Simulation summary

ZnFeMnV (F-43m)
functional: r²SCAN
remark: doubtful
unit cell volume: 214.1 Å³
number of formula units Z: 4
volume per atom: 13.38 Å³

SnSr3OSe4 (Pca21)
functional: r²SCAN
unit cell volume (36 atoms): 985.3 Å³

Li5Cu (Amm2)
functional: PET-MAD-S 1.6 (machine-learned potential)
unit cell volume: 199.8 Å³
number of formula units Z: 2
volume per atom: 16.65 Å³

ZnBeS2 (P-4m2)
functional: SCAN
unit cell volume (4 atoms): 67.27 Å³